Computed values

| Formula | Symmetry | Method | Ratio of a-axis electrical conductivity to relaxation time at 900 K without doping [×10¹⁸ per Ω m s] | Intrinsic c-axis conductivity per unit relaxation time (σ$_c$/τ) at T = 900 K [×10¹⁸ per Ω m s] |
|---|---|---|---|---|
| Bi$_2$ZnPdO$_6$ | #146 | HSE06+SOC | 0.00031 | 0.00037 |